Simulation summary

Ta2Nb5W5 (C2/m, no. 12)
functional: DFT-r2SCAN
cell volume V (Z = 2): 408.0 Å³

AlAsF6 (R-3, no. 148)
functional: r2SCAN+rVV10
unit cell volume (hexagonal axes): 283.2 Å³
number of atoms in the cell: 24